Simulation summary

With r²SCAN, we obtain for Al1 B2 Co5 Hf2 (space group No. 127) an energy above the convex hull of 0.0 meV/atom, an E_coh of 5.78 eV per atom, a DOS at the Fermi level of 0.27 per eV per atom, a γ_band of 6.4 mJ/(mol K²), a ρ of 10.3 g cm⁻³ and a formation energy E_f calculated with spin–orbit coupling (SOC) of -0.552 eV per atom.
With PBEsol+DMFT, we obtain for Co4Pd4PtNi4 (space group I4/m) a linear specific heat coefficient γ of 412.8 mJ/(mol K²).